First-principles data

ZnCSe3 (R-3c) was studied in DFT-PBEsol, where its lowest Γ-point phonon frequency excluding acoustic modes (imaginary reported as negative) equals -53.11 cm^-1.

Within DFT-PBE, monoclinic TiSe2O6 (P21/c) ((100) in-plane biaxial strain of +3%) is found to have a lowest Γ-point phonon frequency excluding acoustic modes (imaginary reported as negative) of 23.76 cm^-1.

Within DFT (LDA), L12 scandium trialuminide (Pm-3m) (at a pressure of 2.5 GPa) is found to have a lowest Γ-point phonon frequency excluding acoustic modes (imaginary reported as negative) of 253.6 cm^-1.

layered LiCoO2 (R-3m) (+1.5% biaxial strain in the (0001) plane, other dimensions held) was studied in PET-OMAD-S (machine-learned potential), where its lowest Γ-point phonon frequency excluding acoustic modes (imaginary reported as negative) equals 222.6 cm^-1.

2H-carborundum was studied in DFT-PBEsol, where its lowest Γ-point phonon frequency excluding acoustic modes (imaginary reported as negative) equals 253.6 cm^-1, its average high-frequency dielectric constant equals 7.103, its long-wavelength index of refraction (isotropic average) equals 2.665 and its double refraction (n_e − n_o) equals 0.070. When it is measured, the electronic permittivity is 6.84 (2H, along c) and the refractive index is 2.6686 (2H, at 500 nm). When SiC (moissanite, P63mc) is measured, the size of the birefringence is 0.043 (synthetic).

orthorhombic Si2CSn (Fmm2) was studied in PET-OMat-S (machine-learned potential), where its lowest Γ-point phonon frequency excluding acoustic modes (imaginary reported as negative) equals 142.1 cm^-1.

Within PET-OMat-S (machine-learned potential), orthorhombic NiCu2Al3 (Fmm2) is found to have a lowest Γ-point phonon frequency excluding acoustic modes (imaginary reported as negative) of 58.46 cm^-1.

tetragonal Al2TaRu3 (P4/mmm) was studied in DFT-PBEsol, where its lowest Γ-point phonon frequency excluding acoustic modes (imaginary reported as negative) equals 92.09 cm^-1, its e-ph resistivity at 300 K (I ∥ ab) equals 8.733 μΩ·cm, its c-axis resistivity due to electron-phonon scattering at 300 K equals 9.328 μΩ·cm, its electron-phonon interaction constant lambda equals 0.203 and its 300 K electron mean free path equals 17.01 nm.